DFT results

We ran r2SCAN meta-GGA on Mn₅Co₂(101̄7) surface (R3̄m) and found that its surface formation energy is 2.04 J/m^2.
We ran PET-OMat-S (machine-learned potential) on Ir3ZnGa2 (P4/mmm) and found that its min. optical phonon freq. at Γ (imag. as negative) is 64.66 1/cm.
We ran r2SCAN+rVV10 on In₂CrGeSe₆ (C2/c) and found that its mean net atomic charge of In from Bader analysis is 1.14 e, its mean net atomic charge of Cr from Bader analysis is 1.27 e, its mean net atomic charge of Ge from Bader analysis is 0.90 e and its mean net atomic charge of Se from Bader analysis is -0.74 e.
When LaRu₂(100)/Si(100) is calculated with r2SCAN+rVV10 (remark: this method failed a lab check: work of separation), the interface separation energy is 4.12 J/m^2.
We ran DFT (PBEsol) on β-Bi₂Ti₄O₁₁ (uniaxial [010] strain of +1%) and found that its min. optical phonon freq. at Γ (imag. as negative) is -39.03 1/cm.
When indium-site strontium (SrIn) in ZnInGaO₄ (R3m) is calculated with DD-RSH-CAM (remark: further charges may be stable), the (-/0) acceptor level above the valence band is 1.66 eV and the (-/0) acceptor level below the conduction band is 2.81 eV.
We ran r2SCAN meta-GGA on Mg4Hf (I4/mmm) and found that its atomic volume is 22.0 A^3/atom.
When WMo7 (R-3m) is calculated with r2SCAN meta-GGA, the interband imaginary permittivity ε″ at 3 eV is 25 and the interband imaginary permittivity ε″ at 5 eV is 24.